Computed values

Calculations on C7H7ClCuN (space group P21/c, monoclinic) with HSE06 yield a calculated monolayer band gap of 3.32 eV.
With r2SCAN+rVV10, we obtain for SiS2 (space group P21/c, monoclinic) a calculated monolayer band gap of 3.59 eV.
With r2SCAN+rVV10, we obtain for CuInP2S6 (space group Cc, monoclinic) a calculated monolayer band gap of 2.07 eV.
With HSE06, we obtain for Sn(IO3)4 (space group P-1) a calculated monolayer band gap of 4.26 eV.
Calculations on Np3O8F2 (space group P-1, triclinic) with HSE06 yield a calculated monolayer band gap of 3.45 eV.
Calculations on ZnWO4 (zinc tungsten oxide) (space group C2/c, monoclinic) with r2SCAN+rVV10 yield a calculated monolayer band gap of 4.00 eV, a calculated minimum direct band gap of the monolayer of 4.23 eV and a calculated E_g (monolayer, with SOC) of 3.87 eV.
Calculations on LaYTe6 (lanthanum yttrium telluride) (space group Amm2, orthorhombic) with r2SCAN+rVV10 yield a calculated monolayer band gap of 0.00 eV.